{"formula": "monoclinic C₁₀H₈AgClN₂", "sg": "C2/c", "xc": "r2SCAN + SOC", "Seebeck coefficient S of the undoped material in its most conductive direction at 900 K [uV/K]": 816, "undoped Seebeck coefficient along the second-best conducting direction at 900 K [uV/K]": 130, "undoped Seebeck coefficient along the third-best conducting direction at 900 K [uV/K]": 152}